First-principles data

GGA-PBEsol run on anatase (TiO2) finished: conventional cell volume (12 atoms) = 136.2 Å³
PET-MAD-S 1.6 (machine-learned potential) run on MoP (Cmcm) finished: conventional cell volume = 110.5 Å³, number of formula units Z = 4
r²SCAN run on Ba8Ag2P (C2/m) finished: conventional cell volume = 1144 Å³, number of atoms in the cell = 22
r²SCAN+rVV10 run on CsOsCl6 (F-43m) finished: conventional cell volume (Z = 4) = 1010 Å³, volume per atom = 31.55 Å³
GGA-PBEsol run on TaPtAl (F-43m) finished: conventional cell volume = 217.1 Å³, number of formula units Z = 4
r²SCAN run on Sr2Hf3S8 (C2/m) finished: conventional cell volume (Z = 2) = 665.4 Å³
GGA-PBEsol run on Ag2CuSn (P3m1) finished: conventional cell volume = 69.99 Å³, number of atoms in the cell = 4
r²SCAN run on cubic SrMoO3 (Pm-3m) finished: conventional cell volume = 63.35 Å³, number of atoms in the cell = 5